We ran the study of a defect in DD-RSH-CAM (with r²SCAN+rVV10's lattice and size correction) on Zn in an interstitial position in ordered CdTe₀.₈₇₅Se₀.₁₂₅ (space group F-43m, cubic) and found that its donor level below the CBM (DD-RSH-CAM) is 0.26 eV and its DD-RSH-CAM energy separation between the deepest defect level and the nearer of the VBM and CBM is 0.26 eV.